First-principles data

According to r²SCAN, Li₃(N₃)Br₂ [C2/m] has a volume per atom of 17.9 Å³ per atom. At the HSE06 level, KAsSeS [Cm] shows a calculated E_gap of 0.83 eV. At the r²SCAN level, Y₂CuO₂ [I4/mmm] (substrate: SrTiO3(001)) shows an ε_misfit on SrTiO₃(001) (best simple lattice match) of 1.1 %, an ε_misfit on SrTiO₃(001) (best match with symmetry retained) of 1.1 %, an in-plane strain for the best simple symmetry-conserving match to (001)-oriented SrTiO₃ of 1.1 % and a smallest commensurate supercell area on SrTiO₃(001) with strain ≤ 2% of 15 Å². According to PBEsol with the coupling to phonons, BiPtTe [P3m1] has a Sommerfeld coefficient of 5.32 mJ/(mol K²). According to PBEsol, of the electrons alone, at long wavelengths, Cu2BeF6 [Pnma] has a refractive index n of 1.999 and a double refraction of 0.507. According to PBEsol, Ta₃CN₂ [Amm2] (under uniaxial strain of +2.4% in the [100] direction, other dimensions fixed) has a mean distance to the closest neighbouring atom of 2.095 Å, a min. Ta–1NN distance of 2.037 Å and a distance from tantalum to the furthest atom in its first coordination sphere of 2.197 Å. At the r²SCAN+D4 level, Ho(IO₃)₃ [R3̄] shows a static dielectric constant ε_0 of 10.9. According to time-dependent LDA, LaPt₂B [P6₂22] has a position of the main maximum of −Im(1/ε) in TD-DFT of 29.5 eV. According to PBEsol, Zn₄SnSiO₈ [I4̄] ((110) in-plane biaxial strain of -1.5%) has a lowest zone-centre optic mode frequency (negative when imaginary) of 73.80 1/cm. At the LDA level, KLaCu₂Sb₂ [P3̄m1] shows a ΔE_f of -0.58 eV/atom. According to MACE-MPA-0 (machine-learned potential), TiNbCN [Pmm2] has a lowest zone-centre optic mode frequency (negative when imaginary) of 129.9 1/cm. According to r²SCAN, LuGe [Cmcm] has a magnetic moment per atom of 0.00 μB/atom.